{"compound": "Ti₂MoSe₂Te₄", "space_group": "P3m1, trigonal", "method": "PBEsol+DMFT", "Sommerfeld constant [mJ/(mol K²)]": 11.160}
{"compound": "Chevrel-phase Mo₃Se₄", "experiment": "Sommerfeld coefficient 44 mJ/(mol K²) for Mo6Se8 (Chevrel, heat capacity)", "method": "PBEsol+DMFT", "Sommerfeld constant [mJ/(mol K²)]": 9.408}
{"compound": "TaRuFe2", "space_group": "P4/mmm", "method": "PBEsol+DMFT", "Sommerfeld constant [mJ/(mol K²)]": 35.020}
{"compound": "V3Rh5", "space_group": "Amm2", "method": "PBEsol+DMFT", "Sommerfeld constant [mJ/(mol K²)]": 26.704}
{"compound": "Ni2InAuSn2", "space_group": "P-4m2", "system": "on the lattice of Cu2InAuSn2", "method": "PBEsol+DMFT", "Sommerfeld constant [mJ/(mol K²)]": 8.820}
{"compound": "LiRuO3", "space_group": "Pnma", "method": "PBEsol+DMFT", "Sommerfeld constant [mJ/(mol K²)]": 13.930}
{"compound": "CoCuPt₂NiAl₅", "space_group": "Amm2, orthorhombic", "method": "PBEsol+DMFT", "Sommerfeld constant [mJ/(mol K²)]": 15.90}
{"compound": "niobium monoselenide (NbSe)", "space_group": "P-6m2, hexagonal", "system": "lattice fixed to that of NbS", "method": "PBEsol+DMFT", "Sommerfeld constant [mJ/(mol K²)]": 3.290}
{"compound": "TlFeS2", "space_group": "C2/m", "system": "(100) surface, 10.1 Å film", "method": "PBEsol+DMFT", "remark": "not the ground state", "Sommerfeld constant [mJ/(mol K²)]": 10.772}
{"compound": "Ti3O", "space_group": "R32", "method": "PBEsol+DMFT", "Sommerfeld constant [mJ/(mol K²)]": 5.584}
{"compound": "Sc₃CoIn", "space_group": "P6₃/mmc, hexagonal", "method": "PBEsol+DMFT", "Sommerfeld constant [mJ/(mol K²)]": 13.800}
{"compound": "Hf₂VSe₃Te₃", "space_group": "P3m1, trigonal", "method": "PBEsol+DMFT", "Sommerfeld constant [mJ/(mol K²)]": 44.919}
{"compound": "Pt3Ni", "space_group": "Pmmm", "system": "(110) surface, 6.6 Å film", "method": "PBEsol+DMFT", "Sommerfeld constant [mJ/(mol K²)]": 42.56}
{"compound": "ZrRuZnIn", "space_group": "F-43m", "system": "on the lattice of ZrCoZnIn", "method": "PBEsol+DMFT", "Sommerfeld constant [mJ/(mol K²)]": 8.640}
{"compound": "CaFe₂SiP", "system": "thin (100)-oriented layer, about 8 Å thick, with strontium in place of the outermost calcium", "method": "PBEsol+DMFT", "Sommerfeld constant [mJ/(mol K²)]": 45.780}
{"compound": "ScZn₂NiB", "space_group": "P4/mmm, tetragonal", "method": "PBEsol+DMFT", "Sommerfeld constant [mJ/(mol K²)]": 4.720}
{"compound": "ordered NbMo₂.₅W₂.₅", "space_group": "P2/c, monoclinic", "system": "SL with (m, n) = (2, 2)", "method": "PBEsol+DMFT", "Sommerfeld constant [mJ/(mol K²)]": 7.116}
{"compound": "Ir₅RhAl₆", "space_group": "Cmmm, orthorhombic", "system": "(010) facet, slab thickness = 19.0 Å", "method": "PBEsol+DMFT", "Sommerfeld constant [mJ/(mol K²)]": 6.65}
{"compound": "Nb₆IrSn", "space_group": "Pm-3, cubic", "method": "PBEsol+DMFT", "Sommerfeld constant [mJ/(mol K²)]": 24.760}
{"compound": "Co5Pd", "space_group": "P-3m1", "system": "at 15 GPa", "method": "PBEsol+DMFT", "Sommerfeld constant [mJ/(mol K²)]": 75.36}
{"compound": "NiIrSn8", "space_group": "C222", "method": "PBEsol+DMFT", "Sommerfeld constant [mJ/(mol K²)]": 8.30}
{"compound": "Ru₃Se₄", "space_group": "R-3m, rhombohedral", "method": "PBEsol+DMFT", "Sommerfeld constant [mJ/(mol K²)]": 25.480}
{"compound": "CoNiV₂Sb₄", "space_group": "P-3m1, trigonal", "method": "PBEsol+DMFT", "Sommerfeld constant [mJ/(mol K²)]": 24.680}
{"compound": "Pd3Ni13", "space_group": "P-6m2", "system": "at 5 GPa", "method": "PBEsol+DMFT", "Sommerfeld constant [mJ/(mol K²)]": 352.5}